Computed values

AuGa intermetallic in P2₁/m / r2SCAN meta-GGA / total magnetic moment per formula unit 0.00 μB
lanthanum platinum silicide La₃Pt₄Si₄ in Immm / r2SCAN meta-GGA / total magnetic moment per formula unit 0.00 μB
Cl₄Mg₅Na₄Se₅ in Pmn2₁ / DFT (PBEsol) / total magnetic moment per formula unit 0.00 μB
TiVHf2S8 in P-3m1 / HSE06+D3(BJ) (remark: another spin order may be lower) / total magnetic moment per formula unit 1.00 μB
manganese cobalt boride Mn₅Co₃B₃₂ in P2/m / r2SCAN meta-GGA (remark: the magnetic order is undecided) / total magnetic moment per formula unit 4.32 μB
LiAl4O5(OH)3 in R3m / r2SCAN meta-GGA / total magnetic moment per formula unit 0.00 μB
Mn₄CoPd₂Ni intermetallic in I4/mmm / r2SCAN meta-GGA (remark: another spin order may be lower) / total magnetic moment per formula unit 18.66 μB
BaBiFeO₆Sr in F4̄3m / TPSS (remark: not the ground state) / total magnetic moment per formula unit 2.94 μB
BaAuSn in Pnma / r2SCAN meta-GGA / total magnetic moment per formula unit 0.00 μB
calcium zinc cobalt telluride CaZn₂CoTe₄ in P3m1 / r2SCAN meta-GGA (remark: the magnetic order is undecided) / total magnetic moment per formula unit 1.72 μB
sodium hexafluoroindate in Fm3̄m / HSE06 hybrid DFT / total magnetic moment per formula unit 0.00 μB
indium titanium tin oxide In₃Ti₂SnO₆ in C2/m / HSE06 hybrid DFT (remark: doubtful: the cell isn't fully relaxed; another spin order may be lower) / total magnetic moment per formula unit 2.83 μB
zirconium chromium germanide ZrCrGe in Pnma / r2SCAN meta-GGA / total magnetic moment per formula unit 0.00 μB
cesium silver gold sulfide CsAgAu₂S₂ in Cmcm / r2SCAN+rVV10 / total magnetic moment per formula unit 0.00 μB
Ba3SnO in Imma / DFT (PBE) / total magnetic moment per formula unit 0.00 μB
potassium titanium vanadium oxide K₂Ti₃VO₉ in C2/m / PBE+U (remark: another spin order may be lower) / total magnetic moment per formula unit 1.01 μB
N₂SSc₃ in P6₃/mmc / r2SCAN meta-GGA / total magnetic moment per formula unit 0.00 μB
Li4CrNbTe2O12 in P1 / r2SCAN meta-GGA / total magnetic moment per formula unit 3.0 μB
AlBMo MAB phase / r2SCAN+rVV10 / total magnetic moment per formula unit 0.00 μB
sodium aluminum oxide Na₇Al₃O₈ in P1̄ / r2SCAN+rVV10 / total magnetic moment per formula unit 0.00 μB
radium magnesium chloride RaMgCl₄ in I4₁/a / r2SCAN+rVV10 / total magnetic moment per formula unit 0.00 μB
Rb4Ce3NpTe8 in R-3m / r2SCAN+rVV10 / total magnetic moment per formula unit 7.00 μB
Cd₂Mg₂STe₃ in C2 / r2SCAN+rVV10 / total magnetic moment per formula unit 0.00 μB
zirconium vanadium oxide Zr₁₅VO₃₂ in P1 / r2SCAN+U / total magnetic moment per formula unit 1.00 μB
indium nickel oxide InNiO₃ in R3c / WC / total magnetic moment per formula unit 0.92 μB
iron ruthenium silicide Fe₂Ru₅Si in Pbam / r2SCAN meta-GGA (remark: not the ground state) / total magnetic moment per formula unit 5.65 μB
La₇Rh₃ intermetallic in P6₃mc / DFT (PBEsol) / total magnetic moment per formula unit 0.00 μB
TiNbFe₂ intermetallic in Fm3̄m / DFT (PBEsol) / total magnetic moment per formula unit 0.8 μB
CuCo3Os4O12 in Im-3 / r2SCAN meta-GGA / total magnetic moment per formula unit 0.05 μB
calcium rhenium aluminum phosphide Ca₂ReAlP₂ in Ibam / vdW-DF3-opt2 / total magnetic moment per formula unit 0.00 μB
Fe₂RhPt₈ intermetallic in C2/m / r2SCAN meta-GGA / total magnetic moment per formula unit 10.12 μB
SrAcOsO6 in P-31c / r2SCAN meta-GGA / total magnetic moment per formula unit 1.00 μB